Computed values

Task: estimate the r2SCAN meta-GGA result for tetragonal bismuth oxyselenide (Bi2O2Se) [I4/mmm, no. 139].
Answer: isochoric specific heat at 298 K 0.212 J/(g K)

Q: What does r2SCAN meta-GGA give for G-type lanthanum disilicate?
A: The isochoric specific heat at 298 K is 0.431 J/(g K).

Task: estimate the r2SCAN meta-GGA result for monoclinic sodium orthoantimonate (Na3SbO4) [P2/c, no. 13].
Answer: isochoric specific heat at 298 K 0.626 J/(g K)

Q: What does r2SCAN meta-GGA give for MgCuP [Pnma]?
A: The isochoric specific heat at 298 K is 0.575 J/(g K).

Q: What does r2SCAN+U give for triclinic Cr3Ca2O8 [P-1, no. 2]?
A: The isochoric specific heat at 298 K is 0.659 J/(g K).

Task: estimate the r2SCAN meta-GGA result for orthorhombic Nb2TiUO10 [Fddd, no. 70].
Answer: isochoric specific heat at 298 K 0.419 J/(g K)

Task: estimate the r2SCAN+rVV10 result for orthorhombic La2TeS2 [Immm, no. 71].
Answer: isochoric specific heat at 298 K 0.252 J/(g K)

Q: What does r2SCAN+U give for trigonal CoNiZnF6 [P-31c, no. 163]?
A: The isochoric specific heat at 298 K is 0.644 J/(g K).

Q: What does r2SCAN meta-GGA give for monoclinic Sc2SrSi3O10 [P21/m, no. 11]?
A: The isochoric specific heat at 298 K is 0.633 J/(g K).

Task: estimate the r2SCAN meta-GGA result for tetragonal Ho4Na5Si4O16F [I-4, no. 82].
Answer: isochoric specific heat at 298 K 0.475 J/(g K)

Q: What does r2SCAN+rVV10 give for tetragonal C12H12Ag2N8Zn [P-421c, no. 114]?
A: The isochoric specific heat at 298 K is 0.643 J/(g K).

Task: estimate the r2SCAN+rVV10 result for rhombohedral Sn2TeAt2 [R-3m, no. 166].
Answer: isochoric specific heat at 298 K 0.157 J/(g K)

Task: estimate the r2SCAN+rVV10 result for orthorhombic VRbSe2 [Fddd, no. 70].
Answer: isochoric specific heat at 298 K 0.320 J/(g K)

Q: What does r2SCAN meta-GGA give for K2HgO2 [I4/mmm]?
A: The isochoric specific heat at 298 K is 0.358 J/(g K).

Task: estimate the r2SCAN meta-GGA result for orthorhombic copper(III) oxide (Cu2O3) [Fdd2, no. 43].
Answer: isochoric specific heat at 298 K 0.521 J/(g K)

Task: estimate the r2SCAN meta-GGA result for cubic holmium nitride (HoN) [Fm-3m, no. 225].
Answer: isochoric specific heat at 298 K 0.234 J/(g K)

Task: estimate the r2SCAN meta-GGA result for monoclinic EuOHBr [C2/m, no. 12].
Answer: isochoric specific heat at 298 K 0.318 J/(g K)

Task: estimate the r2SCAN+rVV10 result for cubic ZnMg3Te4 [P-43m, no. 215].
Answer: isochoric specific heat at 298 K 0.290 J/(g K)

Task: estimate the r2SCAN meta-GGA result for orthorhombic dipotassium cyanurate (K2C3O3N3H) [Cmcm, no. 63].
Answer: isochoric specific heat at 298 K 0.801 J/(g K)